Simulation summary

DFT-r2SCAN run on rhombohedral Sc2Ag2Zn15 in R-3m finished: unscreened Drude plasma energy = 4.25 eV, minimum unscreened plasma energy over polarizations = 3.85 eV, energy of the lowest plasmon mode = 12.18 eV, −ε1/ε2 at 633 nm = 0.03, solar absorptance at zero transmittance = 35 %, luminous transmittance of a 10 nm thick film = 21 %
DFT-r2SCAN run on Fe4CoIr5 in Pmmm (remark: metallic, and in good metals electrons carry most of the heat) finished: Pugh's ratio B/G = 2.24, longitudinal wave velocity = 5.08 km s⁻¹, transverse speed of sound = 2.69 km s⁻¹, mean sound speed = 3.00 km s⁻¹, Debye temperature θD = 378 K, κ_min = 1.0 W/m-K
r²SCAN+rVV10 run on rhombohedral calcium bismuthide (Ca3Bi2) in R-3c finished: first-neighbor distance r(Ca–Bi) = 3.14 Å
r²SCAN+rVV10 run on In4Te3 in Pnnm, (100) surface, ending in In over In and InTe3, from the bulk band edges finished: CBM depth below vacuum = 3.8 eV
r²SCAN+rVV10 run on MoSi2N4 on BiOI finished: binding energy per unit area = 15.4 meV/Å^2, van der Waals gap = 3.51 Å
r²SCAN+rVV10 run on NaCeP2Se6 in P21/c finished: average Bader volume of Na = 10.3 Å^3, average Bader volume of Ce = 21.0 Å^3, average Bader volume of P = 14.6 Å^3, average Bader volume of Se = 32.0 Å^3
DFT-r2SCAN run on orthorhombic MgTi4N5 in Immm finished: proportion of the positive part of the thermal expansion coefficient α at room temperature cancelled by phonons with Grüneisen parameter γ < 0, from the r2SCAN functional = 0.00 %, αV/3 at room temperature (r2SCAN, full QHA) = 8.2 ppm/K
r²SCAN+D3(BJ)-ATM run on CaAl2Ga2O7 in P-1 (remark: doubtful: it includes the strain energy of another functional's geometry) finished: E_mix (ref. CaGa4O7 and CaAl4O7, both C2/c) = 2.921 meV/atom
DFT-r2SCAN run on hexagonal Li8GeO6 in P6_3cm finished: lattice thermal conductivity along the most conductive direction at room temperature (BTE, r2SCAN) = 7.64 W/m-K
PET-OMAD-S (machine-learned potential) run on tetragonal ZrTiCu2Si4 in P4mm finished: elastic stiffness constant C44 = 109.1 GPa, polycrystalline Poisson's ratio ν (Hill average) = 0.239, longitudinal sound speed in the polycrystalline material = 6.580 km s⁻¹, transverse wave speed cT in a polycrystalline solid = 3.853 km s⁻¹, ΘD (elastic) = 525.1 K
r²SCAN+rVV10 run on tetragonal ordered CdTe0.5Se0.5 in I-42d, (001) facet, outermost layer half a plane of Cd, subsurface TeSe finished: surface energy = 0.5 J m⁻²
r²SCAN+rVV10 run on monoclinic In3GaBi in P2_1/m finished: D(EF) with spin-orbit interaction = 0.36 per eV per atom
r²SCAN+rVV10 run on triclinic C16H18N2O in P-1 finished: Pugh's ratio B/G = 2.05, longitudinal wave velocity = 3.62 km s⁻¹, transverse speed of sound = 1.97 km s⁻¹, mean sound speed = 2.20 km s⁻¹, Debye temperature θD = 315 K, κ_min = 0.97 W/m-K
r²SCAN+rVV10 run on hexagonal Ti3AsTe3 in P6_3/m finished: total spin mag. moment incl. SO coupling = 0.94 μB per formula unit
DFT-r2SCAN run on orthorhombic BeSnN2 in Pna2_1, at a temperature of 300 K finished: phonon thermal conductivity in the a direction inside one 100 nm grain = 8.0 W/m-K, lattice thermal conductivity along the b axis within a single 100 nm grain = 9.2 W/m-K, phonon thermal conductivity in the c direction inside one 100 nm grain = 9.4 W/m-K
DFT-r2SCAN run on cubic Ba4SrNb3O12 in Im-3m finished: EFG asymmetry parameter η at the Nb site = 0.00, Nb NQCC (absolute value) = 204 MHz, highest Nb NQR frequency = 33.9 MHz
DFT-r2SCAN run on K2MgB4N4H20 in I41/a finished: ΔEf = -0.5 eV atom⁻¹
DFT-r2SCAN run on orthorhombic Na3Fe2S4 in Pnma finished: net spin moment = 0.0 Bohr magnetons per atom
optB86b-vdW run on tetragonal Ta3ZrW2 in P4/mmm finished: calculated electronic band gap = 0.0 eV
DFT-PBEsol run on tetragonal FeCo2Ir2ZnGa2 in P-4m2 finished: DOS within ~0.4 eV of EF = 0.505 states/eV per atom, spin polarization ratio near the Fermi energy = -10.71 %, largest atomic spin magnetic moment = 2.921 Bohr magnetons, energy difference ΔE with respect to the P4mm ordered configuration = 12.72 meV/atom
DFT-r2SCAN run on rhombohedral Y6AtO12 in R-3 finished: energy above the hull (EAH) = 0.0 meV/atom, theoretical density = 5.81 g/cm3, ΔEf with SOC = -3.145 eV atom⁻¹
DFT-r2SCAN run on Zr3Ti2Ge3 in P63/mcm finished: resistivity–mean free path product along the worst axis = 31.1 ×10⁻¹⁶ Ω m²
HSE06+SOC run on hexagonal tungsten trioxide (WO3) in P6_3/mcm, electron transport finished: Seebeck coefficient S at room temperature and doping concentration 1e+18 cm⁻³ = -390 μV/K, Seebeck coefficient S at room temperature and doping concentration 1e+19 cm⁻³ = -204 μV/K, Seebeck coefficient S at room temperature and doping concentration 1e+20 cm⁻³ = -92 μV/K, Seebeck coefficient S at room temperature and doping concentration 1e+21 cm⁻³ = -31 μV/K
DFT-PBEsol run on hexagonal Zr3Al3C5 in P6_3/mmc finished: ΔEf = -0.6 eV atom⁻¹
DFT-HSE06 run on orthorhombic Ag2CuHF6 in Pmn2_1 finished: calculated electronic band gap = 0.6 eV
DFT-PBEsol run on BaAu5 in P6/mmm, (10-10) surface, 16.0 Å film finished: surface energy = 1.1 J m⁻²
r²SCAN+U run on tetragonal PbCo2V2O8 in I4_1cd finished: principal component of the electric field gradient at the vanadium site = 1.60 ×10²¹ V/m², EFG asymmetry parameter η at the V site = 0.29, V NQCC (absolute value) = 2.01 MHz, highest V NQR frequency = 0.427 MHz
DFT-r2SCAN run on orthorhombic titanium (Ti) in Cmcm, (001) facet, outermost layer Ti, subsurface Ti finished: mean in-plane tensile surface stress = 0.1 N/m
r²SCAN+rVV10 run on orthorhombic AuGaTe2 in Ibam, (010) facet, outermost layer Te, subsurface AuGa finished: shift of the outer Te atoms toward the vacuum, relative to the slab midplane = 0.00 Å
DFT-r2SCAN run on orthorhombic ordered Zr1.5Ti0.5Sb in Immm finished: elastic constant C11 = 150 GPa, elastic constant C12 = 94.8 GPa, elastic constant C13 = 77.5 GPa, elastic constant C22 = 154 GPa, elastic constant C23 = 95.2 GPa, elastic constant C33 = 213 GPa
DFT-r2SCAN run on La2CoIr in Amm2 finished: elastic constant C11 = 94.6 GPa, elastic constant C12 = 52.0 GPa, elastic constant C13 = 41.4 GPa, elastic constant C22 = 98.7 GPa, elastic constant C23 = 42.9 GPa, elastic constant C33 = 67.2 GPa
DFT-r2SCAN run on orthorhombic Mg6In5Sn in Immm finished: D(EF) with spin-orbit interaction = 0.36 per eV per atom